DFT results

1. Ba2BiTaS6 (space group C2/m): r2SCAN+rVV10 bulk modulus B 68.1 GPa
2. Mg2TiIn3S8 (space group R-3m), Ti_Mg×, cell size N_atoms = 28: r²SCAN average outward movement of the atoms coordinating the defect site -0.034 Å, maximum change in position of a host atom 0.061 Å
3. BaSeI (space group Immm): PBEsol ε_s 7.5
4. IrAs3 (space group Im-3), (310) surface, ending in half a plane of Ir over As, from the bulk band edges: r²SCAN VBM depth below vacuum 4.18 eV
5. Ca3MoO6 (space group P21/c): HSEsol formation energy per atom -2.80 eV atom⁻¹
6. TaMo4Si3 (space group I4/mcm): r²SCAN electronic density of states at the Fermi level N(E_F) 0.59 per eV per atom
7. Zn3BeSe4 (space group P-43m), As_Se: the study of a defect (r2SCAN, against HSE06's band edges, with one trapped carrier's self-interaction removed) ΔE_f of the defect at midgap under optimal growth conditions for its formation 0.36 eV
8. Sc4CoAl3 (space group P4/mmm): r²SCAN bulk elastic modulus 85 GPa
9. cubic lead(111) on trigonal CaZn2P2(0001): r2SCAN+rVV10 closest atomic contact across the interface 2.89 Å, dipole-induced potential shift at the interface -0.252 eV
10. CsZnCrCl6 (space group P312): r2SCAN+U+rVV10 shifted to the HSE06 gap refractive index extrapolated to infinite wavelength 1.74, ε_inf 3.02, refractive index at 589 nm 1.77, birefringence Δn at long wavelengths 0.016, birefringence at 589 nm 0.020, constringence 29
11. Ag6ZnSn (space group Amm2): r²SCAN formation energy per atom 0.03 eV atom⁻¹
12. In6AlPSb6 (space group Imm2): r²SCAN V/N 32.8 Å³ per atom
13. CaHfAs2 (space group R-3m): r²SCAN calcium 3d density of states at the Fermi energy per eV per calcium atom 0.072, hafnium 5d density of states at the Fermi energy per eV per hafnium atom 0.16, arsenic 4s density of states at the Fermi energy per eV per arsenic atom 0.001, arsenic 4p density of states at the Fermi energy per eV per arsenic atom 0.087
14. Nb7C2 (space group C2/m), spin-unpolarized: r²SCAN volumetric mass density 8.03 g/cm³, cohesive energy 7.05 eV atom⁻¹, density of states at the Fermi energy 0.641 per eV per atom
15. ZnNiP2O7 (space group P-1): r2SCAN+U logarithmic derivative of the magnetic moment with respect to volume 0.07, bulk modulus B 104 GPa
16. RbNaPtF6 (space group P312): r²SCAN lattice parameter a 5.670 Å, lattice parameter c 5.910 Å
17. monoclinic HfO2 (space group P21/c), C on O's site next to Mg on Hf's site: HSE06 (remark: the host may rearrange around C_O–Mg_Hf(+4); C_O–Mg_Hf(+4) may not be converged) (4+/2+) defect level above the top of the valence band 2.43 eV, (4+/2+) defect level below the bottom of the conduction band 3.26 eV
18. CaRhPdP2 (space group I-4m2): r²SCAN real part of the relative permittivity at 633 nm -2.0, imaginary part of the dielectric function at 633 nm 15
19. Mg5Al2 (space group Ibam): r²SCAN shear modulus 25.1 GPa, Young's modulus 64.2 GPa, ν 0.28, volumetric mass density 1.96 g/cm³, bulk modulus B 48.0 GPa, A^U 0.07
20. Sr2AlGeAs (space group P21/m): r2SCAN+rVV10 elastic constant C11 60.1 GPa, elastic constant C12 20.1 GPa, elastic constant C13 24.4 GPa, elastic constant C22 102 GPa, elastic constant C23 18.5 GPa, elastic constant C33 55.4 GPa
21. yttrium sesquitelluride (space group R-3): r2SCAN+rVV10 minimum Y–Te interatomic distance 3.04 Å
22. RuCuZn4 (space group Amm2): r²SCAN square root of the Fermi-surface average of v_F² 5.16 10⁵ m/s, plasma frequency along the a axis 5.25 eV, plasma energy along the b direction 4.99 eV, ħω_p,c 4.98 eV
23. ordered Ba0.5Ca0.5AgAu (space group P-3m1): r²SCAN formation energy per atom -0.57 eV atom⁻¹
24. Sr2TmSbO6 (space group P21/c), at 600 K: r²SCAN a-axis lattice thermal conductivity 2.0 W/(m·K), κ_lat (b axis) 2.0 W/(m·K), lattice part of the thermal conductivity along c 2.0 W/(m·K)
25. La4YSn3 (space group I4/mcm): r²SCAN density of states at the Fermi level with spin-orbit coupling 0.83 per eV per atom
26. Ba2Zn3In5 (space group P-4m2): r²SCAN ε_2^inter(3 eV) 13, ε_2^inter(5 eV) 3.8
27. MgPd3O6 (space group Cmmm), at 300 K: r²SCAN cubic force at classical thermal amplitudes (% of harmonic) 13, four-phonon percentage of the total scattering rate of heat-carrying phonons 9, percentage contribution of tunneling to thermal conductivity 1
28. Ba4Sb3 (space group I-43d): r2SCAN+rVV10 (remark: metallic, and in good metals electrons carry most of the heat) B/G 1.98, longitudinal sound velocity v_L 3.10 km s⁻¹, v_t 1.71 km s⁻¹, average acoustic velocity 1.90 km s⁻¹, T_Debye 165 K, κ_ph,min 0.31 W/(m·K)
29. CoSn-type iron monostannide: r²SCAN one-dimensional rms displacement of Fe atoms at 0 K 0.042 Å, one-dimensional rms displacement of Sn atoms at 0 K 0.038 Å
30. Na2UTe2O10 (space group C2/m), (001) surface plane, O termination above Te, from the bulk band edges: r²SCAN VBM depth below vacuum 6.67 eV
31. Tl3Dy3PaS8 (space group R-3m): r2SCAN+rVV10 in-plane (ab) hole effective mass 34 m_0, m_h* along c 22 m_0
32. Ni2In3/cadmium sulfide (0001): r²SCAN interfacial energy γ 0.41 J/m²